First-principles data

| Formula | Symmetry | Functional | Density ρ [g cm⁻³] | Decomposition energy (negative if stable) [meV atom⁻¹] | E_coh [eV atom⁻¹] | Total density of states (TDOS) at E_F [per eV per atom] |
|---|---|---|---|---|---|---|
| Ta4BS5 | C2/m | r2SCAN+rVV10 | 8.59 | 27 | 6.67 | 0.20 |